First-principles data

Q: What does r2SCAN+rVV10 give for YMg2O2(PO4) (#2)?
A: The conventional cell volume is 879.2 Å³, the number of atoms in the cell is 80 and the volume per atom is 10.99 Å³.

Task: estimate the r2SCAN result for YAuO2 (#166).
Answer: unit cell volume (hexagonal axes, 12 atoms) 197.9 Å³

Task: estimate the r2SCAN result for magnesium antimonate (MgSb2O6) (#162).
Answer: volume of the conventional unit cell 105.1 Å³ and number of formula units Z 1

Q: What does r2SCAN give for Bi12SnO20 (#197)?
A: The unit-cell volume is 1080 Å³ and the number of formula units Z is 2.

Task: estimate the OFR2 result for Hf2ZrCN2 (#156).
Answer: unit cell volume (Z = 1) 71.53 Å³ and volume per atom 11.92 Å³

Task: estimate the r2SCAN result for Cu8O7 (Cm).
Answer: unit cell volume 334.5 Å³ and number of formula units Z 2

Q: What does r2SCAN give for MoCo2B4 (#71)?
A: The volume of the conventional unit cell is 113.7 Å³ and the number of formula units Z is 2.

Task: estimate the r2SCAN+rVV10 result for Cs5Se3 (#87).
Answer: volume of the conventional unit cell (Z = 4) 1299 Å³

Q: What does LDA give for CuPt-type InGaAs2?
A: The cell volume (hexagonal axes) is 297.2 Å³ and the number of formula units Z is 3.

Q: What does rigid-ion Morse (force field) give for strontium titanium oxide (SrTiO3) (#38) (remark: doubtful)?
A: The unit cell volume is 120.7 Å³ and the number of formula units Z is 2.

Task: estimate the r2SCAN+rVV10 result for Pt2SeO5 (P3m1).
Answer: cell volume 110.5 Å³ and number of atoms in the cell 8

Q: What does MACE-MPA-0 (machine-learned potential) give for cuprite (dicopper oxide)?
A: The volume of the conventional unit cell (Z = 2) is 79.05 Å³.

Q: What does Stillinger-Weber (force field) give for Cd6S2Te3Se (#1)?
A: The unit cell volume is 355.4 Å³, the number of formula units Z is 1 and the volume per atom is 29.61 Å³.

Task: estimate the r2SCAN+rVV10 result for LiCe2I6 (#2).
Answer: unit cell volume (Z = 2) 725.8 Å³

Q: What does PET-OMat-S (machine-learned potential) give for MnAg2Sn (#225)?
A: The unit cell volume (Z = 4) is 299.2 Å³.

Q: What does PBEsol give for Sr3PbSe4 (P4/mmm)?
A: The cell volume is 235.5 Å³ and the number of atoms in the cell is 8.

Task: estimate the HSE06 result for TaNbCu3Al3 (#99).
Answer: volume of the unit cell (Z = 1) 118.3 Å³

Task: estimate the PBEsol result for SnGe2O6 (#162).
Answer: volume of the unit cell (Z = 1) 92.03 Å³ and volume per atom 10.23 Å³

Task: estimate the r2SCAN result for Ca2Pd4Ga3Al (#115).
Answer: unit cell volume 186.2 Å³ and number of formula units Z 1

Task: estimate the r2SCAN+rVV10 result for Rb3P2Br9 (P-3m1).
Answer: unit cell volume (14 atoms) 431.8 Å³ and volume per atom 30.84 Å³

Task: estimate the PBE result for Mo2GeSi3 (#38).
Answer: conventional cell volume 168.9 Å³ and number of formula units Z 2

Task: estimate the r2SCAN+rVV10 result for Mg2CdZn2Se5 (#44).
Answer: unit cell volume (20 atoms) 499.0 Å³

Q: What does MACE-MPA-0 (machine-learned potential) give for HfSiGeO6 (#3)?
A: The cell volume V is 164.3 Å³ and the number of atoms in the cell is 9.

Task: estimate the r2SCAN result for Co2TiIn (P63/mmc).
Answer: unit-cell volume 117.2 Å³, number of atoms in the cell 8 and volume per atom 14.65 Å³